compound	space group	method	result
trigonal BS	P-3m1, trigonal	rev-vdW-DF2	cell volume 54.78 Å³; number of atoms in the cell 4
orthorhombic TiSi	Cmmm, orthorhombic	DFT-LDA	volume of the unit cell (Z = 2) 55.23 Å³
orthorhombic Zn3STe2	Imm2, orthorhombic	PET-OMat-S (machine-learned potential)	unit cell volume 313.6 Å³; number of atoms in the cell 12
orthorhombic CaGe	Cmcm, orthorhombic	DFT (r2SCAN)	cell volume V (8 atoms) 197.0 Å³; volume per atom 24.62 Å³
rhombohedral LaInS2	R-3m, rhombohedral	WC	unit cell volume (hexagonal axes) 333.6 Å³; number of formula units Z 3
MgGa2O4	Cmcm	r²SCAN+rVV10	conventional cell volume (28 atoms) 260.5 Å³
MnP-type NiSi	-	r²SCAN, at 300 K with vibrations	unit cell volume (Z = 4) 96.24 Å³
RbK2ReO4	I-4	DFT (PBEsol)	unit cell volume 307.0 Å³; number of atoms in the cell 16; volume per atom 19.19 Å³
orthorhombic InGaAl2Sb4	Amm2, orthorhombic	PET-OMAD-S (machine-learned potential)	unit-cell volume 484.1 Å³; number of atoms in the cell 16
monoclinic PdSnSeS2	C2/m, monoclinic	r²SCAN+rVV10	unit cell volume (20 atoms) 488.1 Å³
PbZnSe2	R-3m	DFT (PBEsol)	volume of the conventional unit cell (hexagonal axes, 12 atoms) 274.7 Å³
monoclinic Fe2PdPt8	C2/m, monoclinic	DFT (r2SCAN)	volume of the unit cell (22 atoms) 326.5 Å³
triclinic Li7Nb12S24	P-1, triclinic	hybrid DFT (HSE06)	unit cell volume (43 atoms) 755.0 Å³; volume per atom 17.56 Å³
orthorhombic CaF2	Pnnm, orthorhombic	PET-MAD-S 1.6 (machine-learned potential)	unit-cell volume (6 atoms) 95.48 Å³; volume per atom 15.91 Å³
triclinic CsB9H14	P-1, triclinic	DFT (r2SCAN)	cell volume (48 atoms) 484.3 Å³; volume per atom 10.09 Å³
triclinic InAuAs2	P-1, triclinic	DFT (r2SCAN)	cell volume 89.47 Å³; number of atoms in the cell 4